compound; space group; case; theory; result
K2Ir3O9; I23; -; r2SCAN meta-GGA; largest spin moment within a sphere 0.41 μB
rutile IrO2; -; uniaxial [001] strain of -1.5%; r2SCAN meta-GGA; mean transverse strain 0.533 %
Ca2BiMnO6; Cmc2_1; -; HSE06 hybrid DFT; "computed least direct gap 3.09 eV; computed band gap with spin-orbit coupling 3.01 eV"
BaBiMgF7; P2_1/c; -; HSE06 hybrid DFT; computed band gap 6.86 eV